Na₂ZnGeBr₆ (space group #146) was studied in r2SCAN+rVV10, where its band centre from the valence band top (filled shells, Br 4p) equals -2.03 eV.

Ag₈SiTe₆ (space group #31) was studied in r2SCAN+rVV10, where its band centre from the valence band top (filled shells, Te 5p) equals -2.89 eV.

K₃CmAs₂S₈ (space group #15) was studied in r2SCAN+rVV10, where its band centre from the valence band top (filled shells, As 4s) equals -12.89 eV, its electrons per atom (filled shells, As 4p) equals 2.7, its electrons per atom (filled shells, S 3p) equals 4.7 and its band centre from the valence band top (filled shells, S 3p) equals -1.92 eV.

CsCeCuS₃ (space group #63) was studied in r2SCAN+rVV10, where its band centre from the valence band top (filled shells, Cu 3d) equals -1.81 eV, its electrons per atom (filled shells, S 3p) equals 4.7 and its band centre from the valence band top (filled shells, S 3p) equals -2.36 eV.

Within r2SCAN+U+rVV10, KTl₂CuCl₅ (space group #108) is found to have a band centre from the valence band top (filled shells, Cu 3d) of -3.69 eV, an electrons per atom (filled shells, Cl 3p) of 5.5 and a band centre from the valence band top (filled shells, Cl 3p) of -2.22 eV.

AgPuH₂Br₈ (space group #2) was studied in r2SCAN+rVV10, where its band centre from the valence band top (filled shells, H 1s) equals -5.02 eV, its electrons per atom (filled shells, Br 4p) equals 5.2 and its band centre from the valence band top (filled shells, Br 4p) equals -1.83 eV.

Within r2SCAN+rVV10, Ba₂PdNpS₆ (space group #12) is found to have a band centre from the valence band top (filled shells, Np 5f) of -1.05 eV, an electrons per atom (filled shells, S 3p) of 4.7 and a band centre from the valence band top (filled shells, S 3p) of -2.53 eV.

RhGeS₃ (space group #12) was studied in r2SCAN+rVV10, where its band centre from the valence band top (filled shells, S 3p) equals -4.06 eV.